Q: What does r²SCAN+U give for CrTiWO6 (space group P42nm)?
A: The electrons per atom (filled shells, O 2p) is 4.9 and the band centre from the valence band top (filled shells, O 2p) is -4.21 eV.

Q: What does r²SCAN give for Y2Pt9Cu (space group P4/mmm)?
A: The theoretical band gap is 0.00 eV.

Q: What does r²SCAN give for Pr₂Fe₁₇C₃ (space group R3̄m)?
A: The states at the Fermi level per eV per atom of its element (Pr 5d) is 0.47, the states at the Fermi level per eV per atom of its element (Fe 3d) is 0.36 and the states at the Fermi level per eV per atom of its element (C 2p) is 0.51.

Task: estimate the r²SCAN result for Ti2RhCu (space group P4/mmm).
Answer: colour CIELAB (L*) 73, colour CIELAB (a*) 7, colour CIELAB (b*) 3 and colour CIELAB (C*) 7

Task: estimate the r²SCAN+rVV10 result for the (101) surface of Hg₂Cd₃SeS₄ (space group I4̄m2).
Answer: surface energy 0.53 J/m2

Q: What does r²SCAN give for IrGe on β-Ga2O3(-201)?
A: The interface energy is 1.65 J/m².

Task: estimate the r²SCAN result for La₄Ti₃O₁₂ (space group R3̄) (sheared by +1.8% between the [112̄0] and [11̄00] axes).
Answer: energy relative to the unstrained cell 1.175 meV/atom and shear stress 1.698 GPa

Task: estimate the HSE06 result for Mo2CrMn3 (space group R-3m).
Answer: theoretical band gap 0.00 eV

Task: estimate the r²SCAN result for Ag2USb2S6 (space group C2/m).
Answer: nearest neighbours (Ag–S) 2.61 Å, nearest neighbours (Sb–S) 2.63 Å and nearest neighbours (U–S) 2.66 Å

Q: What does r²SCAN give for CaSn(SO₄)₂ (space group P3̄m1)?
A: The mean Bader charge (Ca) is 1.71 e, the mean Bader charge (Sn) is 1.64 e, the mean Bader charge (S) is 4.08 e and the mean Bader charge (O) is -1.44 e.

Task: estimate the GGA-PBEsol result for La2Pd2SnAs (space group P-6m2) (at 2 GPa).
Answer: density of states within about 0.2 eV of the Fermi level 0.502 states/eV per atom

Q: What does PBEsol+DMFT give for CoAg₇ (space group Fm3̄m) (remark: not the ground state)?
A: The largest lasting moment of a d shell in the paramagnet is 1.892 μB and the largest instantaneous moment of a d shell is 1.964 μB.